DFT results

Sr4MgSi2N6 (Fddd, orthorhombic), at 600 K by r²SCAN => grain-interior phonon thermal conductivity parallel to a at 100 nm grain size 3.4 W/(m·K), b-axis κ_ph within one 100 nm crystallite 1.4 W/(m·K), intragrain lattice thermal conductivity along c for a grain size of 100 nm 1.4 W/(m·K)
CaZr2TeO8 (Cmmm, orthorhombic), at 600 K by r²SCAN => grain-interior phonon thermal conductivity parallel to a at 100 nm grain size 4.7 W/(m·K), b-axis κ_ph within one 100 nm crystallite 3.6 W/(m·K), intragrain lattice thermal conductivity along c for a grain size of 100 nm 3.9 W/(m·K)
AgZn2AlS4 (I-42m, tetragonal), at 300 K by r²SCAN => grain-interior phonon thermal conductivity parallel to a at 100 nm grain size 2.4 W/(m·K), b-axis κ_ph within one 100 nm crystallite 2.4 W/(m·K), intragrain lattice thermal conductivity along c for a grain size of 100 nm 1.8 W/(m·K)
AuCN (P6mm), at 300 K by r2SCAN+rVV10 => grain-interior phonon thermal conductivity parallel to a at 100 nm grain size 0.93 W/(m·K), b-axis κ_ph within one 100 nm crystallite 0.93 W/(m·K), intragrain lattice thermal conductivity along c for a grain size of 100 nm 41 W/(m·K)